WNbSi4C6 (P3m1) | DFT-r2SCAN | conventional cell volume 137.0 Å³ | number of atoms in the cell 12
Rb2LiFeF6 (P4/mmm) | DFT-HSE06 | conventional cell volume (Z = 1) 151.7 Å³
Na2ZrWCl6 (P-3m1) | optB88-vdW | conventional cell volume (10 atoms) 237.3 Å³
Pb2ZrSnO6 (P4mm) | DFT-PBEsol | conventional cell volume (Z = 1) 140.8 Å³
3C-SiC (F-43m) | DFT-PBEsol | conventional cell volume 82.57 Å³ | number of atoms in the cell 8 | volume per atom 10.32 Å³
CdGeAs4P2 (P-6m2) | DFT-PBEsol | conventional cell volume 150.0 Å³ | number of formula units Z 1
Al2PAs (R3m) | GFN1-xTB (tight binding) | conventional cell volume (hexagonal axes) 257.2 Å³ | number of atoms in the cell 12
LaAu2PdGa2 (P-3m1) | DFT-r2SCAN | conventional cell volume 119.8 Å³ | number of atoms in the cell 6